formula; space group; method; remark; EO coefficient r23 [pm/V]; EO coefficient r51 [pm/V]; EO coefficient r13 [pm/V]; EO coefficient r32 [pm/V]; EO coefficient r43 [pm/V]; EO coefficient r11 [pm/V]
copper gallium aluminum selenide (Cu4Ga3AlSe8); P1; DFT (r2SCAN); signs depend on the cell's orientation; 0.08; 0.07; 0.06; 0.04; 0.04; 0.04